[HSE06] CuSc2ZrO (P4/mmm): cell volume V = 81.86 Å³, number of formula units Z = 1, volume per atom = 16.37 Å³
[r2SCAN] ZnPbSnSe₃ (P3m1) (remark: doubtful: it relaxed to a cell whose proportions differ from the given one's by over 8%): volume of the unit cell (Z = 1) = 163.4 Å³
[r²SCAN+U] Ni₇O₈ (Fm3̄m): volume of the conventional unit cell = 571.2 Å³, number of atoms in the cell = 60
[HSE06] Mo₃Ag (Pm3̄n): volume of the conventional unit cell = 124.8 Å³, number of atoms in the cell = 8, volume per atom = 15.59 Å³
[r²SCAN+rVV10] NbI₄Br (I4): unit cell volume = 473.4 Å³, number of atoms in the cell = 12
[r²SCAN+rVV10] Na₂HgOBr₂ (Cmcm): unit cell volume (24 atoms) = 618.5 Å³
[GFN1-xTB (tight binding)] Al₃PAs₂ (I4̄m2): cell volume (Z = 2) = 258.3 Å³, volume per atom = 21.53 Å³
[PBE] PdNi₃Ge₄ (Pm): unit cell volume (8 atoms) = 115.8 Å³
[vdW-DF2] AlBr₃ (P2₁/c): unit cell volume (Z = 4) = 564.5 Å³
[PBE] LaY₂AlO₆ (Cm): unit-cell volume (20 atoms) = 282.3 Å³
[PBE] Fe₅Ag₅C₂ (F4̄3m): unit cell volume = 1273 Å³, number of formula units Z = 8
[PET-OMAD-S (machine-learned potential)] SrCa₂Ga (P4mm): volume of the conventional unit cell (4 atoms) = 137.1 Å³
[r2SCAN] Ba2CrTaS6 (Fm-3m): cell volume V = 897.2 Å³, number of atoms in the cell = 40
[PBE+D3(BJ)] B₄N₃P (Pmm2): volume of the conventional unit cell = 83.19 Å³, number of atoms in the cell = 8
[PBEsol] MgZrN₂ (R3̄m): unit-cell volume (hexagonal axes) = 135.8 Å³, number of formula units Z = 3
[PET-MAD-S 1.6+D3(BJ) (machine-learned potential)] K₂TaNbO₆ (P4mm): conventional cell volume (10 atoms) = 127.7 Å³, volume per atom = 12.77 Å³
[r²SCAN+rVV10] Zr₄SnSe₈ (R3̄m): volume of the unit cell (hexagonal axes) = 1027 Å³, number of atoms in the cell = 39, volume per atom = 26.34 Å³
[PBEsol] NbRuCoAl₉ (R3): volume of the conventional unit cell (hexagonal axes) = 531.8 Å³, number of atoms in the cell = 36
[r2SCAN] wurtzite-derived MgGeN₂: unit cell volume = 188.2 Å³, number of formula units Z = 4, volume per atom = 11.76 Å³
[r2SCAN] ScNbFe (Amm2): cell volume V = 418.6 Å³, number of formula units Z = 8
[r2SCAN] La₆Ga₁₁TaO₂₈ (C2): unit cell volume = 1208 Å³, number of atoms in the cell = 92, volume per atom = 13.13 Å³
[r²SCAN+rVV10] theta-TaN (P-6m2): cell volume (Z = 1) = 21.40 Å³, volume per atom = 10.70 Å³
[MACE-MPA-0 (machine-learned potential)] Sc₆Zn₂Cd₃Si (Amm2): conventional cell volume (Z = 2) = 486.1 Å³, volume per atom = 20.25 Å³
[HSE06] Cs8TlPb6BiO12 (P1): unit cell volume (28 atoms) = 781.8 Å³, volume per atom = 27.92 Å³
[r2SCAN] B2 FeRh (Pm3̄m): unit cell volume (Z = 1) = 26.80 Å³
[MACE-MPA-0 (machine-learned potential)] Cd₂ZnS₃ (P3m1): unit cell volume (12 atoms) = 290.5 Å³, volume per atom = 24.21 Å³
[PBE] ZrPdSn (F4̄3m): unit cell volume (12 atoms) = 261.0 Å³
[r2SCAN] PtPd₃Bi₈ (R3̄): conventional cell volume (hexagonal axes, 36 atoms) = 932.7 Å³
[MACE-MPA-0 (machine-learned potential)] C₃Si₂ (R3m): unit cell volume (hexagonal axes) = 293.9 Å³, number of atoms in the cell = 30, volume per atom = 9.797 Å³
[PET-OMat-S (machine-learned potential)] Zr₄MoGa₃ (I4/mcm): unit cell volume (32 atoms) = 606.4 Å³
[MACE-MPA-0+D3(BJ) (machine-learned potential)] Pb₂GaNbO₆ (I4/m): volume of the unit cell (20 atoms) = 256.2 Å³
[MS-B86bl] Zr₄Ta₃TiGe₄ (I4̄2m): volume of the conventional unit cell = 441.6 Å³, number of atoms in the cell = 24